Computed values

According to PET-MAD-S 1.6 (machine-learned potential), BaK (Pm-3m, cubic) has a conventional cell volume (Z = 1) of 135.5 Å³ and a volume per atom of 67.73 Å³.
According to r2SCAN meta-GGA, ScNb6Sn6 (P6/mmm) has a conventional cell volume of 275.6 Å³ and a number of atoms in the cell of 13.
At the r2SCAN meta-GGA level, Si5Sn (P2/m, monoclinic) shows a conventional cell volume of 266.2 Å³ and a number of formula units Z of 2.
According to r2SCAN meta-GGA, Nb2Sn2C (P63/mmc) has a conventional cell volume (Z = 2) of 180.2 Å³.
At the DFT (PBEsol) level, GeNa4O3 (Cc, monoclinic) shows a conventional cell volume (32 atoms) of 489.4 Å³ and a volume per atom of 15.29 Å³.
At the HSE06+D3 level, Ba2AsF (R-3m) shows a conventional cell volume (hexagonal axes, 12 atoms) of 340.1 Å³ and a volume per atom of 28.34 Å³.
According to DFT (PBE), N2O2WZr (Pc, monoclinic) has a conventional cell volume of 135.4 Å³ and a number of atoms in the cell of 12.
According to SevenNet-l3i5 (machine-learned potential), δ-Ga2O3 has a conventional cell volume (Z = 16) of 832.6 Å³.
According to DFT (PBEsol), NNb3P3Ta (Pm, monoclinic) has a conventional cell volume of 114.6 Å³, a number of atoms in the cell of 8 and a volume per atom of 14.33 Å³.
According to r²SCAN+rVV10, Cl3Rb5Te (Cmcm, orthorhombic) has a conventional cell volume of 1395 Å³ and a number of atoms in the cell of 36.
At the Vashishta (force field) level, WZ InP shows a conventional cell volume (4 atoms) of 103.4 Å³ and a volume per atom of 25.84 Å³.
At the BLYP level, Al3BiO6 (R3, rhombohedral) shows a conventional cell volume (hexagonal axes) of 323.0 Å³, a number of formula units Z of 3 and a volume per atom of 10.77 Å³.
According to r2SCAN meta-GGA, FeO2Sr (Cmcm, orthorhombic) has a conventional cell volume (Z = 4) of 238.6 Å³ and a volume per atom of 14.91 Å³.
According to PBE+U, BaO3Ti (Amm2, orthorhombic) has a conventional cell volume of 132.7 Å³, a number of formula units Z of 2 and a volume per atom of 13.27 Å³.
According to r2SCAN meta-GGA, AgCl8Na6 (Fm-3m, cubic) has a conventional cell volume (Z = 4) of 1392 Å³.
According to rev-vdW-DF2, MoNb3Te2 (P4mm, tetragonal) has a conventional cell volume of 126.9 Å³ and a number of atoms in the cell of 6.